formula & symmetry & theory & result \\
\hline
NbPd$_{6}$Ag & P4/mmm, no. 123 & DFT (r2SCAN) & Im ε$_{inter}$ at ħω = 3 eV 20; Im ε$_{inter}$ at ħω = 5 eV 6.5 \\
TaRuSi & Ima2 & DFT (r2SCAN) & Im ε$_{inter}$ at ħω = 0.5 eV 65; Im ε$_{inter}$ at ħω = 0.75 eV 37; Im ε$_{inter}$ at ħω = 1 eV 31; Im ε$_{inter}$ at ħω = 1.25 eV 29; Im ε$_{inter}$ at ħω = 1.5 eV 25; Im ε$_{inter}$ at ħω = 2 eV 26 \\
SrYAg$_{2}$ & Amm2, no. 38 & DFT (r2SCAN) & Im ε$_{inter}$ at ħω = 0.5 eV 71; Im ε$_{inter}$ at ħω = 0.75 eV 60; Im ε$_{inter}$ at ħω = 1 eV 31; Im ε$_{inter}$ at ħω = 1.25 eV 25; Im ε$_{inter}$ at ħω = 1.5 eV 14; Im ε$_{inter}$ at ħω = 2 eV 8.6 \\
CuAuIn & Imma, no. 74 & DFT (r2SCAN) & Im ε$_{inter}$ at ħω = 3 eV 10; Im ε$_{inter}$ at ħω = 5 eV 4.9 \\
Yb$_{2}$Zn$_{17}$ & R-3m, no. 166 & DFT (r2SCAN) & Im ε$_{inter}$ at ħω = 3 eV 17; Im ε$_{inter}$ at ħω = 5 eV 4.5 \\
Y3MgRh4 & R-3m & DFT (r2SCAN) & Im ε$_{inter}$ at ħω = 3 eV 8.8; Im ε$_{inter}$ at ħω = 5 eV 10 \\
SrNi$_{2}$In$_{5}$ & Immm, no. 71 & DFT (r2SCAN) & Im ε$_{inter}$ at ħω = 0.5 eV 38; Im ε$_{inter}$ at ħω = 0.75 eV 43; Im ε$_{inter}$ at ħω = 1 eV 47; Im ε$_{inter}$ at ħω = 1.25 eV 38; Im ε$_{inter}$ at ħω = 1.5 eV 28; Im ε$_{inter}$ at ħω = 2 eV 17 \\
NbSnSb & Fddd, no. 70 & DFT (r2SCAN) & Im ε$_{inter}$ at ħω = 0.5 eV 29; Im ε$_{inter}$ at ħω = 0.75 eV 22; Im ε$_{inter}$ at ħω = 1 eV 25; Im ε$_{inter}$ at ħω = 1.25 eV 26; Im ε$_{inter}$ at ħω = 1.5 eV 27; Im ε$_{inter}$ at ħω = 2 eV 25 \\
Ca$_{2}$RuIr$_{3}$Ge$_{4}$ & P-4m2, no. 115 & DFT (r2SCAN) & Im ε$_{inter}$ at ħω = 0.5 eV 52; Im ε$_{inter}$ at ħω = 0.75 eV 42; Im ε$_{inter}$ at ħω = 1 eV 29; Im ε$_{inter}$ at ħω = 1.25 eV 25; Im ε$_{inter}$ at ħω = 1.5 eV 23; Im ε$_{inter}$ at ħω = 2 eV 19 \\
NbMo$_{8}$ & I4/mmm, no. 139 & DFT (r2SCAN) & Im ε$_{inter}$ at ħω = 3 eV 23; Im ε$_{inter}$ at ħω = 5 eV 20 \\
La$_{4}$ZnIn$_{3}$ & P4/mmm, no. 123 & DFT (r2SCAN) & Im ε$_{inter}$ at ħω = 0.5 eV 32; Im ε$_{inter}$ at ħω = 0.75 eV 37; Im ε$_{inter}$ at ħω = 1 eV 37; Im ε$_{inter}$ at ħω = 1.25 eV 33; Im ε$_{inter}$ at ħω = 1.5 eV 32; Im ε$_{inter}$ at ħω = 2 eV 25 \\
Y$_{3}$ZnIn$_{3}$Ge$_{2}$ & P-62m, no. 189 & DFT (r2SCAN) & Im ε$_{inter}$ at ħω = 3 eV 22; Im ε$_{inter}$ at ħω = 5 eV 5.9 \\
La3PtN & Pnma & DFT (r2SCAN) & Im ε$_{inter}$ at ħω = 3 eV 5.8; Im ε$_{inter}$ at ħω = 5 eV 8.8 \\
CeIrSi$_{3}$ & I4mm, no. 107 & DFT (r2SCAN) & Im ε$_{inter}$ at ħω = 3 eV 18; Im ε$_{inter}$ at ħω = 5 eV 9.4 \\
CePt$_{3}$ & Pm-3m, no. 221 & DFT (r2SCAN) & Im ε$_{inter}$ at ħω = 0.5 eV 27; Im ε$_{inter}$ at ħω = 0.75 eV 45; Im ε$_{inter}$ at ħω = 1 eV 20; Im ε$_{inter}$ at ħω = 1.25 eV 23; Im ε$_{inter}$ at ħω = 1.5 eV 24; Im ε$_{inter}$ at ħω = 2 eV 19 \\
PtCuZn$_{3}$ & C2/c, no. 15 & DFT (r2SCAN) & Im ε$_{inter}$ at ħω = 3 eV 10; Im ε$_{inter}$ at ħω = 5 eV 6.6 \\
Sc$_{4}$Ru$_{2}$PdCu & R-3m, no. 166 & DFT (r2SCAN) & Im ε$_{inter}$ at ħω = 0.5 eV 68; Im ε$_{inter}$ at ħω = 0.75 eV 45; Im ε$_{inter}$ at ħω = 1 eV 45; Im ε$_{inter}$ at ħω = 1.25 eV 34; Im ε$_{inter}$ at ħω = 1.5 eV 23; Im ε$_{inter}$ at ħω = 2 eV 12 \\
LaNiNb$_{2}$N$_{4}$ & Cmcm, no. 63 & DFT (r2SCAN) & Im ε$_{inter}$ at ħω = 3 eV 12; Im ε$_{inter}$ at ħω = 5 eV 9.1 \\
AgAuTe$_{2}$ & C2/m, no. 12 & r²SCAN+rVV10 & Im ε$_{inter}$ at ħω = 3 eV 6.5; Im ε$_{inter}$ at ħω = 5 eV 6.8 \\
Ti$_{2}$Ni$_{2}$In & P4/mbm, no. 127 & DFT (r2SCAN) & Im ε$_{inter}$ at ħω = 3 eV 14; Im ε$_{inter}$ at ħω = 5 eV 8.6 \\
Sc$_{8}$Ru$_{2}$Pd & Imm2, no. 44 & DFT (r2SCAN) & Im ε$_{inter}$ at ħω = 3 eV 16; Im ε$_{inter}$ at ħω = 5 eV 7.6 \\
Ti$_{3}$Al$_{5}$ & Pmmm, no. 47 & DFT (r2SCAN) & Im ε$_{inter}$ at ħω = 3 eV 14; Im ε$_{inter}$ at ħω = 5 eV 13 \\
HoIrSi$_{3}$ & I4mm, no. 107 & DFT (r2SCAN) & Im ε$_{inter}$ at ħω = 0.5 eV 26; Im ε$_{inter}$ at ħω = 0.75 eV 26; Im ε$_{inter}$ at ħω = 1 eV 35; Im ε$_{inter}$ at ħω = 1.25 eV 24; Im ε$_{inter}$ at ħω = 1.5 eV 24; Im ε$_{inter}$ at ħω = 2 eV 24 \\
La2ScPd3Al4 & P-4m2 & DFT (r2SCAN) & Im ε$_{inter}$ at ħω = 0.5 eV 71; Im ε$_{inter}$ at ħω = 0.75 eV 55; Im ε$_{inter}$ at ħω = 1 eV 42; Im ε$_{inter}$ at ħω = 1.25 eV 24; Im ε$_{inter}$ at ħω = 1.5 eV 27; Im ε$_{inter}$ at ħω = 2 eV 13 \\
MgTiPtZn & F-43m, no. 216 & DFT (r2SCAN) & Im ε$_{inter}$ at ħω = 0.5 eV 4.2; Im ε$_{inter}$ at ħω = 0.75 eV 31; Im ε$_{inter}$ at ħω = 1 eV 34; Im ε$_{inter}$ at ħω = 1.25 eV 57; Im ε$_{inter}$ at ħω = 1.5 eV 36; Im ε$_{inter}$ at ħω = 2 eV 16 \\
Ba$_{2}$Pd$_{8}$P & Amm2, no. 38 & DFT (r2SCAN) & Im ε$_{inter}$ at ħω = 3 eV 10; Im ε$_{inter}$ at ħω = 5 eV 5.0 \\
SrMgCu$_{2}$Ga$_{2}$ & P-3m1, no. 164 & DFT (r2SCAN) & Im ε$_{inter}$ at ħω = 0.5 eV 17; Im ε$_{inter}$ at ħω = 0.75 eV 30; Im ε$_{inter}$ at ħω = 1 eV 26; Im ε$_{inter}$ at ħω = 1.25 eV 12; Im ε$_{inter}$ at ħω = 1.5 eV 13; Im ε$_{inter}$ at ħω = 2 eV 19 \\
Zr$_{4}$N$_{5}$ & C2/m, no. 12 & DFT (r2SCAN) & Im ε$_{inter}$ at ħω = 0.5 eV 12; Im ε$_{inter}$ at ħω = 0.75 eV 16; Im ε$_{inter}$ at ħω = 1 eV 8.1; Im ε$_{inter}$ at ħω = 1.25 eV 7.0; Im ε$_{inter}$ at ħω = 1.5 eV 10; Im ε$_{inter}$ at ħω = 2 eV 0.94 \\
YHg2 & P6/mmm & DFT (r2SCAN) & Im ε$_{inter}$ at ħω = 0.5 eV 18; Im ε$_{inter}$ at ħω = 0.75 eV 18; Im ε$_{inter}$ at ħω = 1 eV 20; Im ε$_{inter}$ at ħω = 1.25 eV 26; Im ε$_{inter}$ at ħω = 1.5 eV 21; Im ε$_{inter}$ at ħω = 2 eV 16 \\
fluorite-type CoSi2 & Fm-3m & DFT (r2SCAN) & Im ε$_{inter}$ at ħω = 3 eV 11; Im ε$_{inter}$ at ħω = 5 eV 8.7 \\
Au$_{4}$Zn$_{3}$ & I4/mmm, no. 139 & DFT (r2SCAN) & Im ε$_{inter}$ at ħω = 0.5 eV 104; Im ε$_{inter}$ at ħω = 0.75 eV 64; Im ε$_{inter}$ at ħω = 1 eV 42; Im ε$_{inter}$ at ħω = 1.25 eV 29; Im ε$_{inter}$ at ħω = 1.5 eV 16; Im ε$_{inter}$ at ħω = 2 eV 7.4 \\
La$_{3}$MgPt & C2/m, no. 12 & DFT (r2SCAN) & Im ε$_{inter}$ at ħω = 3 eV 6.8; Im ε$_{inter}$ at ħω = 5 eV 6.2 \\